First-principles data

At the PBEsol level, K4Li4Se3S [I4mm] shows a static dielectric constant of 8.
According to revPBE+D3, corundum-type Mg4Ta2O9 has a static dielectric constant of 12. In experiments on it, the static permittivity is 11.5 (corundum-type, ceramic, at microwave frequencies).
At the r2SCAN level, La3ScO6 [#36] shows a static dielectric constant of 18.
At the r²SCAN+U and HSE06 level, Cu3TiO4 [#10] shows a static dielectric constant of 25.